Calculated properties

r²SCAN with HSE06 band edges run on K2TiO3 in #63, V_K, Δμ at the growth limit of lowest defect ΔHf (remark: further charges may be stable) finished: formation energy (EF = Eg/2) = -0.09 eV
r²SCAN+rVV10 with HSE06 band edges run on CaCdSn2Se4 in #10, Cd_Sn, Wyckoff position 1f (0, 0.5, 0.5), growth conditions most favorable for the defect (remark: Its formation energy is below zero at every Fermi level, so either the crystal takes up this defect in bulk, or a competing phase that would limit it isn't listed) finished: formation energy (EF = Eg/2) = -0.12 eV
r²SCAN with HSE06 band edges run on ZnAl2GeN4 in #121, Al_Zn, host decomposition products as atomic reservoirs finished: formation energy (EF = Eg/2) = 0.05 eV
r²SCAN with HSE06 band edges run on BaSrCu2Se2F2 in #99, Mg_Cu, Δμ at the growth limit of lowest defect ΔHf (remark: further charges may be stable) finished: formation energy (EF = Eg/2) = 2.07 eV
r²SCAN with HSE06 band edges run on γ-Ge3N4, Si_N, host decomposition products as atomic reservoirs finished: formation energy (EF = Eg/2) = 8.07 eV
r²SCAN+rVV10 with HSE06 band edges run on AgAlTe2 in #122, Te_i, Δμ at the growth limit of lowest defect ΔHf (remark: further charges may be stable) finished: formation energy (EF = Eg/2) = 2.03 eV
r²SCAN with HSE06 band edges run on Zn2SnSiN4 in #31, V_Zn, host decomposition products as atomic reservoirs finished: formation energy (EF = Eg/2) = 4.94 eV
r²SCAN+rVV10 with HSE06 band edges run on Rb2YScTe4 in #10, Zr_Y, Δμ at the growth limit of lowest defect ΔHf finished: formation energy (EF = Eg/2) = -0.04 eV
r²SCAN with HSE06 band edges run on BaSrMgSi2O7 in #4, Eu_Sr, Δμ at the growth limit of lowest defect ΔHf finished: formation energy (EF = Eg/2) = -0.04 eV
r²SCAN with HSE06 band edges run on Y4Zr3O12 in #2, Tm_Y, Wyckoff 2i, x = 0.3, y = 0.13, z = 0.61, growth conditions giving the defect its lowest formation energy finished: formation energy (EF = Eg/2) = 0.11 eV
r²SCAN with HSE06 band edges run on Zn3TeS2 in #9, F_Te, Δμ at the growth limit of lowest defect ΔHf finished: formation energy (EF = Eg/2) = 1.07 eV
r²SCAN with HSE06 band edges run on BaAl2O(BO3)2 in R32, interstitial H, in the growth that favours it most finished: formation energy (EF = Eg/2) = 0.99 eV
r²SCAN+rVV10 with HSE06 band edges run on InSbS3 in #62, Mg_In, Δμ at the growth limit of lowest defect ΔHf (remark: further charges may be stable) finished: formation energy (EF = Eg/2) = 0.40 eV
r²SCAN+rVV10 with HSE06 band edges run on YAgTe2 in #113, Y_i, Δμ at the growth limit of lowest defect ΔHf (remark: further charges may be stable) finished: formation energy (EF = Eg/2) = 2.75 eV
r²SCAN with HSE06 band edges run on Ca2MgO3 in P-3m1, La on Ca's site, in the growth that favours it most (remark: further charges may be stable) finished: formation energy (EF = Eg/2) = -0.33 eV
r²SCAN with HSE06 band edges run on CuInHfS4 in Imma, Nb on Hf's site, in the growth that favours it most finished: formation energy (EF = Eg/2) = 0.42 eV
r²SCAN+rVV10 with HSE06 band edges run on β-GeSe2 in P21/c, Se vacancy, site 4e at 0.17 0.02 0.19, in the growth that favours it most (remark: further charges may be stable) finished: formation energy (EF = Eg/2) = 0.98 eV
r²SCAN+rVV10 with HSE06 band edges run on MgHg3S4 in #215, H_i, Δμ at the growth limit of lowest defect ΔHf finished: formation energy (EF = Eg/2) = 0.63 eV
r²SCAN with HSE06 band edges run on Sr4AlNbO8 in #14, La_Sr, 4e (0.21, 0.22, 0.55), under optimal growth conditions for forming this defect (remark: further charges may be stable) finished: formation energy (EF = Eg/2) = -1.47 eV
r²SCAN with HSE06 band edges run on MgZnO2 in #156, Li_Mg, Δμ at the growth limit of lowest defect ΔHf (remark: further charges may be stable) finished: formation energy (EF = Eg/2) = 0.65 eV
r²SCAN+rVV10 with HSE06 band edges run on La3CuGeSe7 in #173, N_Se, Wyckoff 6c, x = 0.1, y = 0.58, z = 0.26, in the chemical potential limit that most favors the defect finished: formation energy (EF = Eg/2) = 2.29 eV
r²SCAN with HSE06 band edges run on Li3BS3 in #62, N_S, 8d site (0.08, 0.59, 0.24), growth conditions most favorable to the defect finished: formation energy (EF = Eg/2) = 3.03 eV
r²SCAN+rVV10 with HSE06 band edges run on Pd(NO3)2 in #14, F_O, position 4e, fractional coordinates 0.03, 0.19, 0.21, with the crystal's decomposition phases as atomic reservoirs (remark: further charges may be stable) finished: formation energy (EF = Eg/2) = 1.48 eV
r²SCAN with HSE06 band edges run on BaCu2Se2 in Pnma, Mg on Cu's site, site 4c at 0.06 0.25 0.89, in the growth that favours it most (remark: further charges may be stable) finished: formation energy (EF = Eg/2) = 1.46 eV